With r2SCAN+U, we obtain for Co1 F6 Pd1 in R-3 a unit cell volume (hexagonal axes) of 289.9 Å³ and a number of atoms in the cell of 24.

Calculations on Li3B3Te2O12 in Ia-3d with r²SCAN yield a cell volume V of 1384 Å³ and a number of atoms in the cell of 160.

Calculations on Au1 N2 Si1 Ti4 in P-6m2 with r²SCAN yield a conventional cell volume of 102.4 Å³ and a number of formula units Z of 1.

Calculations on As3 Ga3 In1 Sb1 in Pm with HSE06 yield a unit cell volume of 205.7 Å³, a number of formula units Z of 1 and a volume per atom of 25.71 Å³.

With PBEsol+SOC, we obtain for C2 Nb1 Ta1 in P-6m2 a unit-cell volume of 45.69 Å³ and a number of formula units Z of 1.

Calculations on Bi2 O7 Y2 in Cm with r²SCAN yield a conventional cell volume (Z = 2) of 317.5 Å³.

Calculations on Al1 As5 Ga3 In1 in Imm2 with PBEsol yield a volume of the unit cell of 474.9 Å³ and a number of formula units Z of 2.

With PBEsol, we obtain for HfPdCuIn in F-43m a cell volume V of 264.5 Å³ and a number of atoms in the cell of 16.

With r²SCAN, we obtain for Al1 N1 Ti1 in R-3m a unit cell volume (hexagonal axes, Z = 12) of 410.4 Å³ and a volume per atom of 11.40 Å³.

Calculations on Zr5TaRu8AlGa in P2/m with HSE06 yield a cell volume (16 atoms) of 255.7 Å³.

With HSE06, we obtain for Ba3 Ce1 Ni2 O9 in P6₃/mmc a volume of the conventional unit cell (Z = 2) of 407.4 Å³.

Calculations on In4GaP2Sb3 in C2 with MACE-MPA-0 (machine-learned potential) yield a unit cell volume of 613.7 Å³ and a number of atoms in the cell of 20.

Calculations on zinc-blende CdSe with LDA yield a unit cell volume of 217.8 Å³, a number of formula units Z of 4 and a volume per atom of 27.22 Å³.

Calculations on Cu2 Pb5 Se6 in C2/m with HSE06 yield a unit cell volume (Z = 2) of 684.1 Å³ and a volume per atom of 26.31 Å³.

Calculations on Ag1 C1 N1 O1 in Pnnm with PBEsol yield a unit-cell volume (Z = 4) of 239.2 Å³.

Calculations on Fe2 Mo1 in P6₃/mmc with EAM (force field) yield a unit cell volume of 157.7 Å³, a number of atoms in the cell of 12 and a volume per atom of 13.14 Å³.

Calculations on N3 Nb2 Ta1 in Imm2 with r²SCAN yield a cell volume V of 260.1 Å³, a number of formula units Z of 4 and a volume per atom of 10.84 Å³.

With rigid-ion Morse (force field), we obtain for Ge1 O4 Si1 in R-3m a unit cell volume (hexagonal axes) of 680.5 Å³ and a number of atoms in the cell of 36.

With AM05, we obtain for Cd3 Hg1 S3 Se1 in P3m1 a unit cell volume (8 atoms) of 208.8 Å³ and a volume per atom of 26.10 Å³.

With r2SCAN+rVV10, we obtain for SiS in Cmc21 a conventional cell volume (8 atoms) of 177.1 Å³.

With PET-OMat-S+D3(BJ) (machine-learned potential), we obtain for Al1 As2 Ga2 Sb1 in I-4m2 a conventional cell volume (Z = 2) of 297.0 Å³.

With PBEsol, we obtain for P1 V1 in I4₁md a volume of the conventional unit cell (8 atoms) of 102.9 Å³.

With PBEsol, we obtain for Nb2 O9 Pb3 Ti1 in P-3m1 a cell volume (15 atoms) of 192.1 Å³.

With PET-MAD-S 1.6 (machine-learned potential), we obtain for As4 Ge1 Pb2 Sn1 in I-4 a unit cell volume of 458.3 Å³ and a number of formula units Z of 2.

With MACE-MPA-0 (machine-learned potential), we obtain for Al4 Cu2 Mo1 Nb1 in P-4m2 a unit cell volume of 118.6 Å³, a number of atoms in the cell of 8 and a volume per atom of 14.82 Å³.

Calculations on O5 Sb2 in P2₁/c with PBEsol yield a unit cell volume of 161.7 Å³ and a number of formula units Z of 2.

Calculations on diamond cubic Si in Fd-3m with rVV10 yield a conventional cell volume (8 atoms) of 165.0 Å³.

Calculations on C1 F2 N2 Sr2 in P-3m1 with HISS yield a unit cell volume of 117.1 Å³ and a number of atoms in the cell of 7.

Calculations on F2 Fe5 O6 in C2 with r2SCAN+U yield a cell volume V (26 atoms) of 301.1 Å³.

With r²SCAN, we obtain for β-CdTeO₃ a unit cell volume (80 atoms) of 1210 Å³.

With PBEsol, we obtain for Cd1 Se2 Zn1 in P3m1 a unit cell volume of 100.6 Å³ and a number of atoms in the cell of 4.

Calculations on Ir1 Li1 Mn1 O6 in P-31c with PET-OMat-S (machine-learned potential) yield a unit-cell volume (18 atoms) of 201.8 Å³ and a volume per atom of 11.21 Å³.